Crystal; Symmetry; Case; Functional; Remark; Result
cotunnite-type strontium dihydride; Pnma; -; r2SCAN meta-GGA; without LO-TO splitting; highest phonon wavenumber at q = 0 (without LO–TO splitting) 1081 cm-1
TaW2; Fmmm; -; r2SCAN meta-GGA; -; ΔHf -0.07 eV per atom
Al5P3Sb2; R3m; -; r2SCAN meta-GGA; -; mean atomic volume 23.9 Å³/atom
Ba2CaPd3O6; Fmmm; -; r2SCAN meta-GGA; -; "Pugh's ratio B/G 3.56; speed of sound (longitudinal) 4.30 km/s; S-wave velocity VS 1.94 km/s; Debye velocity 2.19 km/s; θ_Debye 260 K; glass limit of κ_lat 0.73 W/m-K"
BiScIn2O6; R3; -; r2SCAN meta-GGA; -; "modulus of the scandium nuclear quadrupole coupling e²Qq/h 7.60 MHz; highest Sc NQR frequency 1.63 MHz"
YLu3Zr2P6; Amm2; +0.75% biaxial strain parallel to (010); r2SCAN meta-GGA; -; frequency of the lowest Γ-point optical mode (negative values denote imaginary frequencies) 81.47 cm-1
Ba2GeSe2S2; P21/m; n-type conduction; HSE06 + spin-orbit coupling; -; "absolute Seebeck coefficient S(T = 600 K) at doping level N = 1e+18 cm⁻³ -560 μV/K; absolute Seebeck coefficient S(T = 600 K) at doping level N = 1e+19 cm⁻³ -364 μV/K; absolute Seebeck coefficient S(T = 600 K) at doping level N = 1e+20 cm⁻³ -187 μV/K; absolute Seebeck coefficient S(T = 600 K) at doping level N = 1e+21 cm⁻³ -68 μV/K"
Pd2RhTe4; C2/m; -; r2SCAN meta-GGA; -; "elastic tensor component C11 132 GPa; elastic tensor component C12 71.7 GPa; elastic tensor component C13 57.8 GPa; elastic tensor component C22 142 GPa; elastic tensor component C23 76.3 GPa; elastic tensor component C33 136 GPa"
AlGaN (18.75% Al)/In0.125Al0.125Ga0.75N interface, pseudomorphic on Al0.1875Ga0.8125N(0001); -; -; HSE06 + spin-orbit coupling; -; "CBM of In0.125Al0.125Ga0.75N relative to Al0.1875Ga0.8125N -0.418 eV; theoretical bandgap of Al0.1875Ga0.8125N 3.60 eV; theoretical bandgap of In0.125Al0.125Ga0.75N 2.94 eV"
K2Cd3SnP4; Cm; (010) surface, thickness t = 8.6 Å; DFT (PBEsol); -; theoretical smallest direct gap 0.541 eV
TiTeSe2S2; P-1; -; DFT-LDA; -; DOS within ~0.4 eV of EF 0.310 states/eV per atom
ScInSe2; R3m; -; r2SCAN + spin-orbit coupling; The undoped crystal's own electrons and holes change the coefficient by 10 μV/K or more up to 10¹⁹ per cm³ at 300 K, up to 10¹⁹ at 600 K and up to 10²⁰ at 900 K, and the second set's often at heavier doping and lower temperature too. Those values, of which some even have their sign reversed, hang on the gap, and on giving electrons and holes the same relaxation time. r2SCAN usually makes a gap too narrow. HSE06 gives these bands a gap of 0.36 eV; "intrinsic S at room temperature -7 μV/K; intrinsic S at 600 K -9 μV/K; intrinsic S at 900 K 1 μV/K"